GGA-PBEsol gives tetragonal IrPt4 [I4/m] (uniaxially strained by +2% along [110]) a volume per atom of 15 Å³ per atom.
B3LYP predicts that monoclinic In4(P2S6)3 [P2_1/c] (after r2SCAN+rVV10 structural relaxation) (remark: it relaxed far from the starting structure) has a calculated band gap Eg of 2.8 eV.
r2SCAN+rVV10 predicts that monoclinic Rb2CaBe2Se4 [C2/m] has an electron effective mass along [010] of 0.25 m_0, an effective mass of electrons along the crystallographic c axis of 0.61 m_0 and an electron effective mass perpendicular to the bc plane of 1.1 m_0.
r²SCAN gives orthorhombic YZrIr2Ga4 [Amm2] a reflectance at 450 nm of 49 %, a reflectance at 550 nm of 49 %, a reflectance at 633 nm of 53 % and a reflectance at 650 nm of 53 %.
DFT-LDA predicts that tetragonal CoNi12Cu3 [P4/mmm] (remark: doubtful: it includes the strain energy of another functional's geometry) has an enthalpy of formation of 0.0 eV per atom.
r2SCAN+rVV10 gives melt-quenched amorphous Al0.46Ba0.2Mg0.19Si0.15O1.073N0.204 (remark: a learned potential made the glass) a cv (harmonic, 500 K) of 0.703 J/(g K) and a cv (harmonic, 600 K) of 0.735 J/(g K).
GGA-PBEsol gives SnGe5C2 [R3m] a volume per atom of 19 Å³ per atom.
r²SCAN gives hexagonal Ca3Ge5 [P-62m] an ε″ (interband, 3 eV) of 14 and an ε″ (interband, 5 eV) of 7.3.